{"formula": "a-(SiO2)0.773(B2O3)0.129(K2O)0.098", "xc": "r2SCAN+rVV10", "remark": "a learned potential made the glass", "vibrational entropy at 300 K [k_B per atom]": 1.90, "zero-point vibrational energy [meV atom⁻¹]": 104}
{"formula": "TiCr3C2N2", "sg": "C2/m", "xc": "PBEsol+DMFT", "electronic specific heat coefficient [mJ/(mol K²)]": 10.128}
{"formula": "RhAl4Ge", "sg": "I41/amd", "case": "(110) surface, 4.2 Å film", "xc": "PBEsol+DMFT", "electronic specific heat coefficient [mJ/(mol K²)]": 7.170}
{"formula": "SiH2", "sg": "P2_1/m", "xc": "r2SCAN+rVV10", "S_vib(50 K) [J/(mol K)]": 6.3, "S_vib(100 K) [J/(mol K)]": 14.7, "S_vib(200 K) [J/(mol K)]": 29.4, "S_vib(298 K) [J/(mol K)]": 42.6, "S_vib(600 K) [J/(mol K)]": 75.0, "S_vib(1000 K) [J/(mol K)]": 104.7}
{"formula": "1T-Li2MnO2", "xc": "r2SCAN+U", "S_vib(50 K) [J/(mol K)]": 2.5, "S_vib(100 K) [J/(mol K)]": 14.5, "S_vib(200 K) [J/(mol K)]": 48.5, "S_vib(298 K) [J/(mol K)]": 82.0, "S_vib(600 K) [J/(mol K)]": 156.0, "S_vib(1000 K) [J/(mol K)]": 217.0}
{"formula": "LaRu2AsN", "sg": "Cmcm", "xc": "r2SCAN meta-GGA", "distance to the convex hull [meV atom⁻¹]": 27, "E_coh per atom [eV/atom]": 5.59, "Fermi-level density of states [per eV per atom]": 0.48, "unenhanced Sommerfeld coefficient γ [mJ/(mol K²)]": 5.65, "ρ_calc [g/cm³]": 8.83}
{"formula": "Hf5ZrRu6", "sg": "Cmmm", "xc": "r2SCAN meta-GGA", "distance to the convex hull [meV atom⁻¹]": 0.0, "E_coh per atom [eV/atom]": 7.11, "Fermi-level density of states [per eV per atom]": 0.16, "unenhanced Sommerfeld coefficient γ [mJ/(mol K²)]": 4.6, "ρ_calc [g/cm³]": 13, "formation enthalpy with spin-orbit coupling [eV/atom]": -0.847}
{"formula": "amorphous Ni74Si6B20 alloy (at.%)", "xc": "r2SCAN meta-GGA", "remark": "a learned potential made the glass", "vibrational entropy at 300 K [k_B per atom]": 3.01, "zero-point vibrational energy [meV atom⁻¹]": 49.6}